Ca1 Cd2 F4 Sb2 Sr2 (space group #139); an estimate of the branch point (r²SCAN+rVV10); height of the branch point above the valence-band top: -0.89 eV